First-principles data

Q: What does MACE-MPA-0+D3(BJ) (machine-learned potential) give for β-O?
A: The unit-cell volume (hexagonal axes, 6 atoms) is 120.9 Å³.

Q: What does EAM (force field) give for MoNi5 in Cmmm?
A: The unit-cell volume is 137.7 Å³, the number of formula units Z is 2 and the volume per atom is 11.47 Å³.

Q: What does AM05 give for Ag<sub>2</sub>PbGeTe<sub>4</sub> in Ama2?
A: The cell volume V (32 atoms) is 984.3 Å³.

Q: What does MACE-MPA-0 (machine-learned potential) give for Ti<sub>2</sub>Co<sub>2</sub>Al in P4/mbm?
A: The volume of the conventional unit cell is 136.2 Å³, the number of atoms in the cell is 10 and the volume per atom is 13.62 Å³.

Task: estimate the PET-OMat-S (machine-learned potential) result for Ta<sub>2</sub>FeCoNi<sub>4</sub> in Cmmm.
Answer: volume of the conventional unit cell (16 atoms) 197.7 Å³

Q: What does PBEsol give for CdBiS<sub>2</sub>Br in C2/m?
A: The unit cell volume is 486.3 Å³ and the number of formula units Z is 4.

Q: What does optB88-vdW give for Ba<sub>4</sub>CaSe<sub>5</sub> in R-3m?
A: The volume of the unit cell (hexagonal axes, 30 atoms) is 1048 Å³.

Q: What does HSE06 give for As<sub>3</sub>Se<sub>2</sub> in R-3m (remark: doubtful: it relaxed to a cell whose proportions differ from the given one's by over 8%)?
A: The cell volume V (hexagonal axes, Z = 3) is 345.7 Å³ and the volume per atom is 23.05 Å³.

Q: What does PBEsol give for Mg6PtGa2 in P-62m?
A: The cell volume V is 170.4 Å³ and the number of atoms in the cell is 9.

Task: estimate the r²SCAN result for NaCaWReO<sub>8</sub> in I-4.
Answer: unit cell volume (24 atoms) 317.0 Å³

Q: What does PBE give for Sr<sub>2</sub>MnFeO<sub>6</sub> in Fm-3m?
A: The unit-cell volume (40 atoms) is 463.3 Å³.

Q: What does MACE-MPA-0 (machine-learned potential) give for PtCo in C2/m?
A: The unit cell volume is 107.8 Å³ and the number of formula units Z is 4.